First-principles data

compound, space group, functional, calculated band gap Eg [eV], lab value
PbZnTe2, "P3m1, no. 156", PBE+D3, 0.4, -
CsHgCl3, "I4/mcm, no. 140", HSE, 1.4, -
Ba5H8Cl2, "R3m, no. 160", an optimally tuned hybrid with spin-orbit coupling, 2.4, -
orthorhombic CaCl2, "Pnnm, no. 58", GW (G0W0@PBE), 8.6, "band gap 10.5 eV (single crystal, XPS and quantum yield)"